Computed values

Crystal, Symmetry, System, Functional, Remark, Static permittivity, measured
spinel trigermanium tetranitride, -, uniaxial [111] strain of -1.5%, GGA-PBEsol, -, 15.4, Ge3N4 (amorphous): static permittivity = 8 (CVD film)
rhombohedral B7NP6, R3, using the B7NAs6 cell parameters, r²SCAN, -, 9.4, -
tetragonal GaInLi2Se4, I-4, pressurized to 1.5 GPa, r²SCAN, -, 8.1, -
CrI2, C2/m, -, r²SCAN+U+rVV10 and HSE06, -, 6.9, -
monoclinic ClErH2O2, P21/m, -, r²SCAN and r²SCAN+rVV10, -, 9.3, -
monoclinic BaF5V, C2/c, -, r²SCAN+U and HSE06, -, 6.5, -
BeO, F-43m, -, GGA-PBEsol, -, 7.0, "BeO (P63mc): static permittivity = 6.4 (298 K, at 10 GHz)"
Bi3FeMo2O12, C2/c, -, r²SCAN+U and HSE06, -, 26.3, -
monoclinic InS4Sb, P2/m, -, r²SCAN and r²SCAN+rVV10, -, 14.4, -
tetragonal lithium metagallate, I-42d, -, GGA-PBEsol, -, 7.0, LiGaO2 (Pna21): static permittivity = 8.5 (for longitudinal-wave transducer element)
trigonal IInO6Sr, P312, using the RaInO6I cell parameters, r²SCAN+D3(BJ)-ATM, -, 13.5, -
monoclinic H2Na3O6Os, P21/m, -, r²SCAN and HSE06, -, 7.9, -
LuCaPO, R-3m, -, r²SCAN, -, 18.8, -
orthorhombic Ca2S3Sn, Immm, -, GGA-PBEsol, -, 56.1, -
Rb2CaMgF6, Fm-3m, -, GGA-PBEsol, -, 8.1, -
orthorhombic BrI2LiNa2, Cmcm, -, GGA-PBEsol, -, 13.3, -
monoclinic zinc bisulfate, P21/c, -, r²SCAN, -, 5.9, -
AgInP2O7, P21/c, -, r²SCAN, -, 8.9, -
zinc-blende boron monophosphide, F-43m, -, r²SCAN0, -, 8.2, "static permittivity = 11 (zincblende, 300 K)"
orthorhombic BaGaNO, Pca21, -, r²SCAN, -, 25.8, -
cubic GeHfPd, F-43m, -, GGA-PBEsol, -, 21.9, -
orthorhombic C6PbSi5, Pmm2, -, GGA-PBEsol, doubtful, 12.2, -
tetragonal BaNd2O5Zn, I4/mcm, -, r²SCAN, -, 24.3, "static permittivity = 22.6 (ceramic, microwave frequency)"
tetragonal PZT 25/75, I4mm, -, r²SCAN, -, 72.6, "PbZr0.25Ti0.75O3 (alloy, tetragonal perovskite, P4mm): static permittivity = 300 (at 1 kHz, sputtered film on Pt/Ti/Si)"